DFT results

Crystal	Space group	Case	Functional	Density of states within about 0.2 eV of the Fermi level [states/eV per atom]
TiCuAl4	I4/mmm	-	GGA-PBE	0.864
MgSb$_2$	P2$_1$/m, #11	(010)-oriented surface, 10.1 Å slab	GGA-PBEsol	0.540